Computed values

crystal, symmetry, theory, result
Ti2MoCo, "P2/m, monoclinic", DFT-PBEsol, cell volume (Z = 1) 55.84 Å³
NaMgSb, "P4/nmm, tetragonal", DFT-r2SCAN, unit-cell volume 164.3 Å³; number of formula units Z 2